Calculated properties

Ag3SnTe4 in I-42m / r²SCAN+rVV10 / cell volume: 513.8 Å³ / number of atoms in the cell: 16 / volume per atom: 32.11 Å³
C1 Pb1 Sc3 in Pm-3m / r2SCAN / unit-cell volume: 93.95 Å³ / number of formula units Z: 1
Cu1 Lu1 Si1 in P63mc / PET-MAD-S 1.6 (machine-learned potential) (remark: doubtful) / conventional cell volume (Z = 2): 104.3 Å³
Cl6 Ta1 Tl1 in C2/c / PBE / cell volume (32 atoms): 1081 Å³ / volume per atom: 33.77 Å³
K1 O5 V2 in C2/m / r2SCAN / conventional cell volume: 402.2 Å³ / number of atoms in the cell: 32
Au1 Cl1 Rb2 in R-3m / r²SCAN+D3(BJ) / unit cell volume (hexagonal axes, Z = 3): 454.3 Å³
Hf1 O6 Sr2 Zr1 in I4/m / r2SCAN / unit cell volume: 275.3 Å³ / number of formula units Z: 2 / volume per atom: 13.76 Å³
Al2 In3 P3 Sb2 in Cm / PET-MAD-S 1.6 (machine-learned potential) / unit-cell volume: 533.9 Å³ / number of formula units Z: 2